Simulation summary

hexagonal gadolinium sesquioxide
functional: DFT-PBE
unit cell volume (Z = 1): 72.35 Å³
volume per atom: 14.47 Å³

hexagonal Ag1 Ra1 (space group P63/mmc, hexagonal)
functional: r²SCAN+rVV10
unit cell volume: 346.6 Å³
number of atoms in the cell: 8

trigonal Ge4 Pb1 Sn1 (space group P3m1, trigonal)
functional: DFT-PBEsol
unit-cell volume: 165.8 Å³
number of formula units Z: 1

monoclinic K4 Pb1 Se2 Sn1 Te2 (space group Pm, monoclinic)
functional: DFT-PBEsol
unit cell volume (10 atoms): 392.0 Å³
volume per atom: 39.20 Å³

triclinic I10 Ru1 Y6 (space group P-1, triclinic)
functional: r²SCAN+rVV10
cell volume V (17 atoms): 623.0 Å³

cubic Co1 Ir3 (space group Pm-3m, cubic)
functional: DFT-PBEsol
conventional cell volume (Z = 1): 52.68 Å³
volume per atom: 13.17 Å³

hexagonal Ge1 Hf4 Si2 Zn1 (space group P-6m2, hexagonal)
functional: DFT-PBEsol
unit-cell volume (8 atoms): 153.5 Å³
volume per atom: 19.19 Å³

tetragonal B12 Ca3 Li2 Si2 (space group I4/mmm, tetragonal)
functional: DFT-r2SCAN
cell volume: 475.8 Å³
number of formula units Z: 2

tetragonal Cu1 O1 Se1 Y1 (space group P4/nmm, tetragonal)
functional: r²SCAN+rVV10
unit cell volume: 129.1 Å³
number of formula units Z: 2
volume per atom: 16.13 Å³

B2 ScPt
functional: RPBE
cell volume V (2 atoms): 36.94 Å³

D03 Fe3Ga (space group Fm-3m)
functional: DFT-HSE06
unit-cell volume: 206.7 Å³
number of formula units Z: 4

monoclinic B1 In3 N6 Y2 (space group Cm, monoclinic)
functional: DFT-r2SCAN
volume of the conventional unit cell (Z = 2): 349.5 Å³

orthorhombic As2 Cr1 Li1 Sc1 (space group Pnma, orthorhombic)
functional: r²SCAN+rVV10
volume of the unit cell (Z = 4): 363.8 Å³
volume per atom: 18.19 Å³

Na2TeI6 (space group P312)
functional: r²SCAN+rVV10
unit-cell volume: 367.4 Å³
number of atoms in the cell: 9

rhombohedral C1 V2 Zn2 (space group R-3m, rhombohedral)
functional: DFT-r2SCAN
unit-cell volume (hexagonal axes): 185.7 Å³
number of formula units Z: 3

tetragonal Ga2 Sn3 Sr1 (space group P42/mmc, tetragonal)
functional: DFT-r2SCAN
cell volume: 362.0 Å³
number of atoms in the cell: 12

tetragonal Pb2 S1 Se1 (space group P4/mmm, tetragonal)
functional: DFT-PBE
cell volume: 114.7 Å³
number of formula units Z: 1

HgZnTe2 (space group R3m)
functional: Stillinger-Weber (force field)
unit cell volume (hexagonal axes, 12 atoms): 370.6 Å³
volume per atom: 30.88 Å³

cubic Ag1 Al1 In1 La1 (space group F-43m, cubic)
functional: vdW-DF3-opt2
conventional cell volume (16 atoms): 371.3 Å³

hexagonal Cr2 Ga1 N1 (space group P63/mmc, hexagonal)
functional: r²SCAN+rVV10
volume of the unit cell (8 atoms): 92.00 Å³

C14 MoBe2 (space group P63/mmc, hexagonal)
functional: DFT-r2SCAN
cell volume (Z = 4): 124.3 Å³
volume per atom: 10.36 Å³

tetragonal ordered W0.125Mo0.875 (space group I4/mmm, tetragonal)
functional: EAM (force field)
unit-cell volume: 251.0 Å³
number of atoms in the cell: 16

rhombohedral Al1 As5 Ga1 In3 (space group R3m, rhombohedral)
functional: DFT-r2SCAN
unit cell volume (hexagonal axes): 785.5 Å³
number of formula units Z: 3

orthorhombic Ga1 Pt1 V6 (space group Amm2, orthorhombic)
functional: DFT-r2SCAN
volume of the conventional unit cell: 218.9 Å³
number of formula units Z: 2
volume per atom: 13.68 Å³

cubic Laves phase LaNi2
functional: DFT-PBE
unit cell volume (Z = 8): 401.4 Å³
volume per atom: 16.73 Å³

orthorhombic Al3 La2 Si1 (space group Pmm2, orthorhombic)
functional: DFT-r2SCAN
unit cell volume (6 atoms): 146.3 Å³

zinc-blende InAs (space group F-43m)
functional: PET-OMAD-S (machine-learned potential)
volume of the unit cell (8 atoms): 226.1 Å³

ZrO2 (space group P42/nmc)
functional: PET-OMat-S (machine-learned potential)
volume of the unit cell (Z = 2): 69.35 Å³

orthorhombic Mo1 V1 (space group Cmmm, orthorhombic)
functional: r²SCAN-L
volume of the conventional unit cell (Z = 2): 58.24 Å³
volume per atom: 14.56 Å³

tetragonal B1 Li1 Se2 (space group I-42d, tetragonal)
functional: DFT (LDA)
unit-cell volume: 277.0 Å³
number of formula units Z: 4

trigonal S1 Sb2 Sc3 (space group P-3m1, trigonal)
functional: DFT-PBEsol
volume of the unit cell (Z = 1): 130.6 Å³

In2AlAs3 (space group Imm2)
functional: DFT-PBEsol
unit-cell volume (Z = 2): 315.3 Å³